Calculated properties

(010)-oriented ZnCu$_2$GeSe$_2$S$_2$ surface in Pmn2$_1$, no. 31; DFT (r2SCAN); surface energy per unit area: 0.21 J m-2
normal spinel MgIn$_2$S$_4$(100)/rhombohedral perovskite PrAlO$_3$(01-12) junction; r2SCAN+rVV10; shortest film–substrate distance: 1.95 Å